Calculated properties

When MgHfTeO6 in No. 102 is calculated with r2SCAN, the conventional cell volume is 208.6 Å³ and the number of formula units Z is 2.
When osmium trioxide in No. 47 is calculated with r2SCAN, the volume of the conventional unit cell is 269.8 Å³ and the number of formula units Z is 5.
When MgScNO in Pmma is calculated with r2SCAN, the unit cell volume (8 atoms) is 98.70 Å³.
When CdO in P42/mnm is calculated with PBEsol, the conventional cell volume (Z = 4) is 136.9 Å³ and the volume per atom is 17.11 Å³.
We ran r2SCAN on germanium in No. 223 and found that its unit-cell volume (8 atoms) is 153.8 Å³.
We ran PET-MAD-S 1.6 (machine-learned potential) on gallium aluminum antimonide (GaAlSb2) in No. 8 and found that its unit cell volume (24 atoms) is 701.6 Å³.
We ran SevenNet-0 (machine-learned potential) on D023 MnPd3 and found that its unit-cell volume (Z = 4) is 244.1 Å³ and its volume per atom is 15.25 Å³.
We ran r2SCAN+D4 on LuTeBr in No. 59 and found that its unit cell volume is 200.8 Å³ and its number of atoms in the cell is 6.
We ran LDA on BAs in P63/mmc and found that its unit-cell volume is 69.94 Å³, its number of formula units Z is 2 and its volume per atom is 17.49 Å³.
When gold gallium selenide (AuGaSe2) in No. 115 is calculated with HISS, the cell volume (4 atoms) is 96.73 Å³.
When Nb4Te3Br5 in No. 1 is calculated with r2SCAN+D4, the cell volume is 319.0 Å³, the number of atoms in the cell is 12 and the volume per atom is 26.58 Å³.
When B2 CaCd is calculated with r2SCAN, the unit cell volume (2 atoms) is 55.64 Å³.